Calculated properties

When Al2GeSe (I-42d, tetragonal) is calculated with diffusion Monte Carlo on cohesion (with LDA's fixed nodes), the cohesive energy E_coh from diffusion quantum Monte Carlo is 3.80 eV atom⁻¹.